DFT results

compound  symmetry  functional  result
TiBr2  P-3m1, No. 164  r²SCAN+rVV10  cell volume 77.88 Å³; number of formula units Z 1
Zr3C2As2  P63/mmc  DFT-r2SCAN  unit-cell volume (Z = 2) 228.5 Å³; volume per atom 16.32 Å³